Calculated properties

Within r2SCAN meta-GGA, Ba3Ge6O12N2 (space group P-3, #147) is found to have an electron Frohlich coupling of 2.72, an electron polaron binding of 117 meV, an electron polaron mass of 0.72 m_e, a hole Frohlich coupling of 6.70 and a mean longitudinal polar phonon of 41 meV.
magnesium aluminium oxide (space group Cmcm, #63) was studied in r2SCAN meta-GGA, where its electron Frohlich coupling equals 1.95, its electron polaron binding equals 182 meV, its electron polaron mass equals 0.56 m_e, its hole Frohlich coupling equals 5.09, its hole polaron binding equals 493 meV and its mean longitudinal polar phonon equals 91 meV.
KTb2CuS4 (space group Cmcm, #63) was studied in r2SCAN meta-GGA, where its electron Frohlich coupling equals 1.87, its electron polaron binding equals 61 meV, its electron polaron mass equals 1.0 m_e, its hole Frohlich coupling equals 2.08, its hole polaron binding equals 69 meV and its hole polaron mass equals 1.4 m_e.
Within r2SCAN meta-GGA, MgAs2O4 (space group P42/mbc, #135) is found to have an electron Frohlich coupling of 2.28, an electron polaron binding of 160 meV, an electron polaron mass of 1.7 m_e, a hole Frohlich coupling of 3.37 and a hole polaron binding of 240 meV.
Rh2O3(II)-type diindium trioxide was studied in r2SCAN meta-GGA, where its electron Frohlich coupling equals 0.866, its electron polaron binding equals 57 meV, its electron polaron mass equals 0.21 m_e and its mean longitudinal polar phonon equals 65 meV.
KLiZnO2 (space group C2/m, #12) was studied in r2SCAN meta-GGA, where its electron Frohlich coupling equals 2.21, its electron polaron binding equals 118 meV, its electron polaron mass equals 0.62 m_e, its hole Frohlich coupling equals 5.26, its hole polaron binding equals 295 meV and its mean longitudinal polar phonon equals 52 meV.
olivine-type LiMgAsO4 was studied in r2SCAN meta-GGA, where its electron Frohlich coupling equals 2.19, its electron polaron binding equals 164 meV, its electron polaron mass equals 0.78 m_e, its hole Frohlich coupling equals 5.33, its hole polaron binding equals 423 meV and its mean longitudinal polar phonon equals 73 meV.
trilithium antimonide (space group Fm-3m, #225) was studied in r2SCAN meta-GGA, where its electron Frohlich coupling equals 0.859, its electron polaron binding equals 28 meV, its electron polaron mass equals 0.41 m_e, its hole Frohlich coupling equals 1.16, its hole polaron binding equals 38 meV and its mean longitudinal polar phonon equals 33 meV.